Computed values

Ca3Al2S5Se (space group R3)
functional: DFT-r2SCAN
atomic volume: 25 Å^3/atom

Ti6Ga2P (space group P-62m)
functional: DFT-PBEsol
bulk resistivity at room temperature: 42 uOhm cm

ZnV$_{2}$Se$_{4}$ (space group C2/m), +1% (001) biaxial strain
functional: DFT-PBEsol
atomic volume: 18 Å^3/atom

Ba$_{2}$CuSi$_{2}$O$_{7}$ (space group P-42$_{1}$m)
functional: DFT-r2SCAN
bandgap pressure coefficient α$_{P}$: 3.3 meV/GPa
calculated band-gap deformation potential dE_g/d ln V: -0.30 eV
calculated change in the smallest direct energy gap per unit volumetric strain: -0.35 eV
volume dependence of the magnetic moment, ∂ln m/∂ln V: 0.04
modulus of hydrostatic compression: 91.8 GPa